{"compound": "ordered Rb0.5Li0.5VO3", "space_group": "C2/c", "method": "r²SCAN", "number of 4p electrons per rubidium atom in filled states": 6.0, "mean energy of the filled rubidium 4p states measured from the valence band edge [eV]": -8.37, "number of 3d electrons per vanadium atom in filled states": 2.9, "mean energy of the filled vanadium 3d states measured from the valence band edge [eV]": -2.94, "number of 2p electrons per oxygen atom in filled states": 4.8, "mean energy of the filled oxygen 2p states measured from the valence band edge [eV]": -1.90}
{"compound": "IrIn2O6", "space_group": "Pnnm", "method": "r²SCAN", "number of 2p electrons per oxygen atom in filled states": 4.8, "mean energy of the filled oxygen 2p states measured from the valence band edge [eV]": -2.88}
{"compound": "TiZnBi2O6", "space_group": "P4mm", "method": "r²SCAN", "number of 6s electrons per bismuth atom in filled states": 1.8, "mean energy of the filled bismuth 6s states measured from the valence band edge [eV]": -8.91, "number of 6p electrons per bismuth atom in filled states": 1.3, "mean energy of the filled bismuth 6p states measured from the valence band edge [eV]": -4.06, "number of 3d electrons per zinc atom in filled states": 9.9, "mean energy of the filled zinc 3d states measured from the valence band edge [eV]": -4.67}
{"compound": "Al2Pd6La3", "space_group": "Im-3m", "method": "r²SCAN", "number of 3p electrons per aluminum atom in filled states": 2.0, "occupied Al 3p band center relative to the Fermi level [eV]": -2.83}
{"compound": "NpAcPO2", "space_group": "Cmcm", "method": "r²SCAN", "number of 6d electrons per actinium atom in filled states": 1.2, "occupied Ac 6d band center relative to the Fermi level [eV]": -4.18, "number of 5f electrons per actinium atom in filled states": 0.4, "occupied Ac 5f band center relative to the Fermi level [eV]": -3.92, "number of 6d electrons per neptunium atom in filled states": 2.1, "occupied Np 6d band center relative to the Fermi level [eV]": -4.07}
{"compound": "CrCo5As", "space_group": "P4/mmm", "method": "r²SCAN", "number of 3d electrons per chromium atom in filled states": 5.0, "occupied Cr 3d band center relative to the Fermi level [eV]": -2.91, "number of 3d electrons per cobalt atom in filled states": 7.8, "occupied Co 3d band center relative to the Fermi level [eV]": -2.38, "number of 4s electrons per arsenic atom in filled states": 1.6, "occupied As 4s band center relative to the Fermi level [eV]": -12.69}
{"compound": "UWB4", "space_group": "Pbam", "method": "r²SCAN", "number of 6d electrons per uranium atom in filled states": 2.7, "occupied U 6d band center relative to the Fermi level [eV]": -4.38, "number of 5f electrons per uranium atom in filled states": 2.8, "occupied U 5f band center relative to the Fermi level [eV]": -1.14, "number of 5d electrons per tungsten atom in filled states": 4.7, "occupied W 5d band center relative to the Fermi level [eV]": -3.58}
{"compound": "FeGe4P4", "space_group": "P1", "method": "r²SCAN", "number of 3p electrons per phosphorus atom in filled states": 3.5, "mean energy of the filled phosphorus 3p states measured from the valence band edge [eV]": -3.86}
{"compound": "Rb2AgYF6", "space_group": "P21/c", "method": "r²SCAN", "number of 2p electrons per fluorine atom in filled states": 5.7, "mean energy of the filled fluorine 2p states measured from the valence band edge [eV]": -3.56}
{"compound": "In2Te3", "space_group": "Cm", "method": "r2SCAN+rVV10", "number of 5s electrons per indium atom in filled states": 1.1, "mean energy of the filled indium 5s states measured from the valence band edge [eV]": -5.79, "number of 5p electrons per indium atom in filled states": 1.7, "number of 5s electrons per tellurium atom in filled states": 1.7, "mean energy of the filled tellurium 5s states measured from the valence band edge [eV]": -10.79, "number of 5p electrons per tellurium atom in filled states": 4.3}
{"compound": "AuSr3I3", "space_group": "P21/m", "method": "r2SCAN+rVV10", "number of 5d electrons per gold atom in filled states": 9.9, "occupied Au 5d band center relative to the Fermi level [eV]": -4.91, "number of 5p electrons per iodine atom in filled states": 5.7, "occupied I 5p band center relative to the Fermi level [eV]": -4.41}
{"compound": "Ag3RbGeS4", "space_group": "P21/m", "method": "r2SCAN+rVV10", "number of 4p electrons per rubidium atom in filled states": 6.0, "mean energy of the filled rubidium 4p states measured from the valence band edge [eV]": -10.99, "number of 4d electrons per silver atom in filled states": 9.8, "mean energy of the filled silver 4d states measured from the valence band edge [eV]": -3.61, "number of 4s electrons per germanium atom in filled states": 1.2, "mean energy of the filled germanium 4s states measured from the valence band edge [eV]": -10.40}
{"compound": "SnPt2Pd2", "space_group": "C2/m", "method": "r²SCAN", "number of 4d electrons per palladium atom in filled states": 9.3, "occupied Pd 4d band center relative to the Fermi level [eV]": -2.88, "number of 5d electrons per platinum atom in filled states": 9.1, "occupied Pt 5d band center relative to the Fermi level [eV]": -3.12, "number of 5s electrons per tin atom in filled states": 1.3, "occupied Sn 5s band center relative to the Fermi level [eV]": -8.67}
{"compound": "Al2Cu3La", "space_group": "Cmmm", "method": "r²SCAN", "number of 5d electrons per lanthanum atom in filled states": 2.5, "occupied La 5d band center relative to the Fermi level [eV]": -2.27, "number of 4f electrons per lanthanum atom in filled states": 0.2, "occupied La 4f band center relative to the Fermi level [eV]": -1.95, "number of 3d electrons per copper atom in filled states": 9.7, "occupied Cu 3d band center relative to the Fermi level [eV]": -3.25}
{"compound": "C2H6N2O", "space_group": "P212121", "method": "r2SCAN+rVV10", "number of 2p electrons per nitrogen atom in filled states": 3.9, "mean energy of the filled nitrogen 2p states measured from the valence band edge [eV]": -4.64}
{"compound": "In3PdSc6", "space_group": "P21/m", "method": "r²SCAN", "number of 5p electrons per indium atom in filled states": 2.6, "occupied In 5p band center relative to the Fermi level [eV]": -2.23}
{"compound": "Ti2Y2LiO5S2", "space_group": "Immm", "method": "r²SCAN", "number of 4d electrons per yttrium atom in filled states": 1.3, "occupied Y 4d band center relative to the Fermi level [eV]": -5.14, "number of 3d electrons per titanium atom in filled states": 2.1, "occupied Ti 3d band center relative to the Fermi level [eV]": -5.61, "number of 2p electrons per oxygen atom in filled states": 5.0, "occupied O 2p band center relative to the Fermi level [eV]": -6.03}
{"compound": "C11H16BrN", "space_group": "P21", "method": "r2SCAN+rVV10", "number of 4p electrons per bromine atom in filled states": 5.7, "mean energy of the filled bromine 4p states measured from the valence band edge [eV]": -0.19}
{"compound": "Pt6CrZr", "space_group": "P4/mmm", "method": "r²SCAN", "number of 4d electrons per zirconium atom in filled states": 2.9, "occupied Zr 4d band center relative to the Fermi level [eV]": -3.76, "number of 3d electrons per chromium atom in filled states": 4.9, "occupied Cr 3d band center relative to the Fermi level [eV]": -1.80, "number of 5d electrons per platinum atom in filled states": 8.9, "occupied Pt 5d band center relative to the Fermi level [eV]": -3.57}
{"compound": "MnLa2Ge4", "space_group": "Amm2", "method": "r²SCAN", "number of 4s electrons per germanium atom in filled states": 1.4, "occupied Ge 4s band center relative to the Fermi level [eV]": -8.36, "number of 4p electrons per germanium atom in filled states": 2.8, "occupied Ge 4p band center relative to the Fermi level [eV]": -2.47}
{"compound": "Mg3In4Sn2", "space_group": "C2/c", "method": "r²SCAN", "number of 5s electrons per indium atom in filled states": 1.4, "occupied In 5s band center relative to the Fermi level [eV]": -5.02, "number of 5p electrons per indium atom in filled states": 2.3, "occupied In 5p band center relative to the Fermi level [eV]": -3.33, "number of 5s electrons per tin atom in filled states": 1.6, "occupied Sn 5s band center relative to the Fermi level [eV]": -6.84}
{"compound": "InScBa2S5", "space_group": "Cmc21", "method": "r2SCAN+rVV10", "number of 5p electrons per barium atom in filled states": 6.0, "mean energy of the filled barium 5p states measured from the valence band edge [eV]": -11.66, "number of 3d electrons per scandium atom in filled states": 1.6, "number of 5s electrons per indium atom in filled states": 0.9, "mean energy of the filled indium 5s states measured from the valence band edge [eV]": -6.26, "number of 5p electrons per indium atom in filled states": 1.6}
{"compound": "Ga2V3HfN2", "space_group": "P3m1", "method": "r²SCAN", "number of 5d electrons per hafnium atom in filled states": 2.8, "occupied Hf 5d band center relative to the Fermi level [eV]": -3.21, "number of 3d electrons per vanadium atom in filled states": 3.7, "occupied V 3d band center relative to the Fermi level [eV]": -2.43, "number of 4s electrons per gallium atom in filled states": 1.2, "occupied Ga 4s band center relative to the Fermi level [eV]": -6.56}
{"compound": "RuNb", "space_group": "P4/mmm", "method": "r²SCAN", "number of 4d electrons per niobium atom in filled states": 4.0, "occupied Nb 4d band center relative to the Fermi level [eV]": -3.36, "number of 4d electrons per ruthenium atom in filled states": 7.3, "occupied Ru 4d band center relative to the Fermi level [eV]": -3.43}